Calculated properties

Crystal  Space group  System  Theory  Result
BiInO₃ (bismuth indate)  Pnma  -  HSE06 hybrid DFT  computed VBM–CBM gap 3.69 eV
C₈H₈OS₂  P2₁  -  r²SCAN+rVV10  ΔE_hull 175 meV atom⁻¹; cohesion energy 4.80 eV per atom; ρ 1.59 g/cm³
Co₂Pt  P-3m1  -  r2SCAN meta-GGA  density of states N(E) averaged over approximately E_F ± 0.4 eV 0.859 states/eV per atom; spin polarization P close to the Fermi level -65.56 %; largest atomic spin magnetic moment 2.021 μB
CsKTl₂Cl₈  I-4  -  r²SCAN+rVV10  principal EFG component V_zz at the Cs site 0.056 ×10²¹ V/m²; asymmetry parameter η of the Cs EFG tensor 0.00; magnitude of the Cs quadrupole coupling constant 0.0046 MHz; highest NQR transition frequency for Cs 0.001 MHz; principal EFG component V_zz at the K site 0.169 ×10²¹ V/m²; asymmetry parameter η of the K EFG tensor 0.00
Na₃Tl₃CaCl₈  R-3m  -  r²SCAN+rVV10 shifted to the HSE06 gap  long-wavelength refractive index 1.81; electronic contribution to the dielectric constant 3.27; 589 nm refractive index 1.85; optical anisotropy Δn in the long-wavelength limit 0.056; 589 nm birefringence 0.061; ν_d 26
corundum-type In2O3  R-3c  interstitial Li  r²SCAN with HSE06 band edges  E(+/0) - E_VBM 2.72 eV; E_CBM - E(+/0) 0.02 eV
TlGaSSe  R3m  -  MACE-MPA-0+D3(BJ) (machine-learned potential)  bulk modulus B_0 34 GPa
Cs₄PbS₃  P2₁  -  r²SCAN+rVV10  Bader partial charge averaged over Cs sites 0.77 e; Bader partial charge averaged over Pb sites 0.63 e; Bader partial charge averaged over S sites -1.24 e